DFT results

We ran the study of a defect (r2SCAN, against HSE06's band edges) on interstitial P in pyrochlore Sc₂Ge₂O₇ and found that its defect's formation energy in mid-gap, under the growth that favours it is 7.05 eV and its interstitial's formation energy in mid-gap, from its element is 4.69 eV.
When an Ag dopant on a Sr site in BaSr₅O₆ (C2/m) is calculated with the study of a defect (r2SCAN, against HSE06's band edges), the defect's formation energy in mid-gap, under the growth that favours it is 0.47 eV.